r2SCAN with HSE06 band edges run on monoclinic CoAs2, As vacancy defect (Vac_As), site 4e, (x, y, z) = (0.16, 0.13, 0.83), μ limit with the lowest defect E_form (remark: further charges may be stable) finished: formation energy with Fermi level at valence band top (charge 0) = 2.54 eV, formation energy with Fermi level at valence band top (charge -1) = 2.54 eV, formation energy with Fermi level at valence band top (charge -2) = 2.98 eV
r2SCAN+rVV10 with HSE06 band edges run on Tl3VSe4 in I-43m, H interstitial defect (H_i), under the most favorable growth conditions for the defect finished: formation energy with Fermi level at valence band top (charge +1) = 0.25 eV, formation energy with Fermi level at valence band top (charge 0) = 1.63 eV, formation energy with Fermi level at valence band top (charge -1) = 3.62 eV
r2SCAN with HSE06 band edges run on Zn2GeSiP4 in I-4, Si vacancy, in the growth that favours it most finished: formation energy with Fermi level at valence band top (charge +2) = 1.15 eV, formation energy with Fermi level at valence band top (charge +1) = 1.46 eV, formation energy with Fermi level at valence band top (charge 0) = 1.94 eV, formation energy with Fermi level at valence band top (charge -1) = 4.13 eV, formation energy with Fermi level at valence band top (charge -3) = 7.47 eV, formation energy with Fermi level at valence band top (charge -4) = 9.50 eV
r2SCAN with HSE06 band edges run on Li2ZnSnSe4 in Pc, Sn on Zn's site, in the growth that favours it most finished: formation energy with Fermi level at valence band top (charge +2) = -1.62 eV, formation energy with Fermi level at valence band top (charge +1) = -0.46 eV, formation energy with Fermi level at valence band top (charge 0) = 0.95 eV, formation energy with Fermi level at valence band top (charge -1) = 3.37 eV, formation energy with Fermi level at valence band top (charge -2) = 5.89 eV